Calculated properties

orthorhombic Zn2GaO2N [Cmc2_1], nitrogen on the oxygen site
functional: r2SCAN with HSE06 band edges
E(0/−1) - E_VBM: 1.34 eV
E_CBM - E(0/−1): 1.30 eV